First-principles data

BaSrO$_2$ (P4/mmm) by SevenNet-l3i5 (machine-learned potential) (remark: doubtful: the cell and its end members may not have kept one structure) → E$_{mix}$ (ref. BaO and SrO, both Fm-3m) 57.77 meV/atom